NdMnPO (P4/nmm)
functional: DFT-r2SCAN
remark: 4f levels left out; 4f moments left out
∂Eg/∂p: -22.6 meV/GPa
computed band gap volume deformation potential: 1.79 eV
computed direct-gap volume deformation potential aV: 1.50 eV
d ln μ/d ln V of the magnetic moment μ: 0.48
modulus of hydrostatic compression: 79.3 GPa

SrLaCrSnO6 (Pc)
functional: r2SCAN+U
∂Eg/∂p: 19.7 meV/GPa
computed band gap volume deformation potential: -3.40 eV
computed direct-gap volume deformation potential aV: -3.30 eV
d ln μ/d ln V of the magnetic moment μ: 0.14
modulus of hydrostatic compression: 173 GPa

C30H20Cd3N14S12 (P-1)
functional: r2SCAN+rVV10
∂Eg/∂p: 37.1 meV/GPa
computed band gap volume deformation potential: -0.50 eV
computed direct-gap volume deformation potential aV: -0.52 eV
modulus of hydrostatic compression: 13.5 GPa

SrNdCuS3 (Pnma)
functional: DFT-r2SCAN
remark: 4f levels left out
∂Eg/∂p: -9.2 meV/GPa
computed band gap volume deformation potential: 0.50 eV
computed direct-gap volume deformation potential aV: 0.50 eV
modulus of hydrostatic compression: 53.9 GPa

TiV2O6 (C2/m)
functional: r2SCAN+U
∂Eg/∂p: 2.6 meV/GPa
computed band gap volume deformation potential: -0.32 eV
computed direct-gap volume deformation potential aV: 0.11 eV
d ln μ/d ln V of the magnetic moment μ: 0.25
modulus of hydrostatic compression: 122 GPa

BaAgF5 (P-1)
functional: DFT-r2SCAN
∂Eg/∂p: -30.4 meV/GPa
computed band gap volume deformation potential: 1.00 eV
computed direct-gap volume deformation potential aV: 1.00 eV
modulus of hydrostatic compression: 33.0 GPa

Zn2ScO2(PO4) (C2/c)
functional: DFT-r2SCAN
∂Eg/∂p: 28.2 meV/GPa
computed band gap volume deformation potential: -3.39 eV
computed direct-gap volume deformation potential aV: -3.39 eV
modulus of hydrostatic compression: 120 GPa

Ba2PdH4 (Pnma)
functional: DFT-r2SCAN
∂Eg/∂p: 12.3 meV/GPa
computed band gap volume deformation potential: -0.50 eV
computed direct-gap volume deformation potential aV: -0.03 eV
modulus of hydrostatic compression: 40.6 GPa